{"formula": "sodium copper tin chloride NaCuSnCl6", "sg": "P-31c, #163", "xc": "r2SCAN+rVV10", "computed bandgap energy [eV]": 0.7}
{"formula": "strontium niobium oxide SrNb8O14", "sg": "Pbam, #55", "xc": "AMSET without the carriers' screening of phonons (r2SCAN's bands fitted to HSE06's, with spin-orbit coupling)", "Fröhlich scattering fraction for holes in the impurity-free crystal at 600 K [%]": 96, "AMSET p-type PF_best/PF_worst at 600 K and the optimal doping for the best axis": 2.7, "(S²σ)_max for hole doping along the highest-PF axis (AMSET, T = 600 K) [μW/(cm K²)]": 3.8, "p-type conductivity at p = 10¹⁹ cm⁻³ and 600 K (AMSET) [S/cm]": 1, "μp from AMSET at 600 K and 10¹⁹ holes/cm³ [cm2/V·s]": 1}
{"formula": "intermetallic W6Fe7", "sg": "R-3m, #166", "xc": "DFT-r2SCAN", "theoretical density [g/cc]": 14.42, "energy relative to competing phases [meV/atom]": 129, "energy of cohesion [eV per atom]": 6.06, "DOS at the Fermi level [per eV per atom]": 0.90}
{"formula": "rubidium lithium uranium selenide Rb2Li2USe4", "sg": "C2/m, #12", "xc": "r2SCAN+rVV10", "hull distance [meV/atom]": 0.0, "energy of cohesion [eV per atom]": 3.97, "theoretical density [g/cc]": 4.99, "SOC-corrected formation energy [eV per atom]": -1.553}
{"formula": "vanadium molybdenum sulfide VMo2S4", "sg": "C2/m, #12", "case": "(20-1) slab, outermost layer S, subsurface S and Mo", "xc": "DFT-r2SCAN", "mean tensile surface stress (τ11 + τ22)/2 [N/m]": 1.0}
{"formula": "Ba2GaNbO6", "sg": "Fm-3m", "case": "interstitial H", "xc": "r2SCAN with HSE06 band edges", "ZPL (h⁺ capture at q = 0) [eV]": 3.92, "relaxation energy E_rel (hole capture, initial charge 0) [eV]": 0.89, "average phonon energy ⟨ħω⟩ for hole trapping at a defect of charge 0 [meV]": 78, "lower bound on the HR factor for hole capture at charge 0": 11.4, "classical activation energy for non-radiative capture of a hole by the defect with charge 0 [eV]": 2.58, "Eem (radiative h⁺ capture, initial charge 0) [eV]": 3.03}
{"formula": "PtNi2CuTi4", "sg": "P4mm", "xc": "DFT (LDA)", "remark": "doubtful: it includes the strain energy of another functional's geometry", "enthalpy of formation [eV per atom]": -0.4}
{"formula": "magnesium indium vanadium oxide MgInVO4", "sg": "P41, #76", "xc": "r2SCAN+U", "effective mass of electrons in the (001) plane [m_0]": 42, "electron effective mass along c [m_0]": 17}
{"formula": "intermetallic Zr5Fe4Ir", "sg": "P4/mmm, #123", "xc": "DFT-r2SCAN", "maximum ρλ over the transport axes [×10⁻¹⁶ Ω m²]": 40.9, "spin polarization P of the electric current [%]": 28}
{"formula": "AgCs4Br2Cl", "sg": "P2/m, #10", "xc": "r2SCAN+rVV10", "number of 3p electrons per chlorine atom in filled states": 5.8, "occupied Cl 3p band center relative to the valence band maximum [eV]": -2.94}
{"formula": "glassy Ta2O5–TeO2 (18.3 mol% Ta2O5, 81.7 mol% TeO2)", "xc": "r2SCAN+rVV10", "remark": "a learned potential made the glass", "k_min(300 K) in the Cahill-Pohl model [W/m·K]": 0.62, "high-temperature k_min from the Cahill model [W/m·K]": 0.64, "compressional wave velocity [km/s]": 3.31, "transverse acoustic velocity [km/s]": 1.91}
{"formula": "intermetallic Ca5Pd2Bi", "sg": "I4/mcm, #140", "xc": "DFT-r2SCAN", "nearest-neighbour Pd–Pd distance [Å]": 2.77, "minimum calcium–palladium bond distance d_min [Å]": 3.04, "minimum calcium–bismuth bond distance d_min [Å]": 3.39}
{"formula": "PtTeSe4", "sg": "C2/m, #12", "xc": "r2SCAN+rVV10", "elastic constant C46 [GPa]": -0.9}
{"formula": "orthorhombic AlGaN2(010) [wurtzite (10-10)]/tetragonal Sr4As2O(001)", "xc": "r2SCAN+rVV10", "work of separation (WoS) [J/m2]": 1.75, "minimum atom–atom distance between film and substrate [Å]": 2.43, "interface dipole barrier [eV]": 2.10}
{"formula": "cubic MgSe2(110)/cubic Si(110), lattice match 3", "xc": "r2SCAN+rVV10", "work of separation (WoS) [J/m2]": 1.46, "minimum atom–atom distance between film and substrate [Å]": 2.30, "interface dipole barrier [eV]": -0.0566}
{"formula": "KVS3", "sg": "P21/m", "xc": "r2SCAN+rVV10", "CIE L*": 63, "a*": -2, "CIE b*": 1, "colour coordinate C* (CIELAB)": 3}
{"formula": "BaCa4Zn2", "sg": "Cmmm", "xc": "DFT-r2SCAN", "real relative permittivity (n² − k²) at 633 nm": -8.1, "imaginary part of the dielectric function at 633 nm": 6.7}
{"formula": "gold indium sulfide AuInS2", "sg": "Pccm, #49", "xc": "r2SCAN+rVV10", "avg. Bader vol. (Au) [Å³]": 27.3, "avg. Bader vol. (In) [Å³]": 17.3, "avg. Bader vol. (S) [Å³]": 25.3}
{"formula": "Sn6SiO8", "sg": "F-43m, #216", "xc": "DFT-r2SCAN", "remark": "signs depend on the cell's orientation", "second-harmonic generation coefficient d14 [pm/V]": -9.57}
{"formula": "platinum zirconium chloride PtZr6Cl15", "sg": "Im-3m, #229", "xc": "r2SCAN+rVV10", "net magnetic moment μ [μB per atom]": 0.0}
{"formula": "2H-WSe2", "sg": "P63/mmc", "case": "Sn on W's site", "xc": "r2SCAN+rVV10 with HSE06 band edges", "transition level ε(+1/0) measured from the VBM [eV]": 0.10, "transition level ε(+1/0) measured down from the CBM [eV]": 1.40, "transition level ε(0/−1) measured from the VBM [eV]": 0.55, "transition level ε(0/−1) measured down from the CBM [eV]": 0.95, "transition level ε(−1/−2) measured from the VBM [eV]": 1.05, "transition level ε(−1/−2) measured down from the CBM [eV]": 0.45}
{"formula": "monoclinic Ta2O5(100) covered by cubic YPt3(111)", "xc": "r2SCAN+rVV10 with HSE06 band edges", "remark": "this method failed a lab check: a barrier's change between two metals on one substrate", "barrier height ΦBn [eV]": 0.93, "barrier height ΦBp [eV]": 3.75}
{"formula": "NbLiTeSe", "sg": "P63mc, #186", "case": "temperature: 300", "xc": "DFT-r2SCAN", "r2SCAN BTE lattice thermal conductivity along c at room temperature [W/m·K]": 1.51}
{"formula": "glassy Hf0.7Si0.3O0.8N0.8", "xc": "r2SCAN+rVV10", "remark": "a learned potential made the glass", "k_min(300 K) in the Cahill-Pohl model [W/m·K]": 0.97, "high-temperature k_min from the Cahill model [W/m·K]": 1.1, "compressional wave velocity [km/s]": 5.09, "transverse acoustic velocity [km/s]": 2.72}